Calculated properties

Crystal; Symmetry; System; Theory; out-of-plane strain ε_⊥ for the (001) orientation [%]
tetragonal ordered Ga0.5Al0.5Sb; P-4m2; (001)-plane biaxial strain: +0.75%; PBEsol; -0.729
tetragonal Ge2Si; I41/amd; (001)-plane biaxial strain: +2%; PBEsol; -1.605
phi-AgIn2; -; (001)-plane biaxial strain: -1%; PBEsol; 0.694